When Hg$_{2}$Zn$_{5}$Se$_{7}$ (I$\bar{4}$m2, No. 119) is calculated with vdW-DF-cx, the theoretical smallest direct gap is 0.364 eV.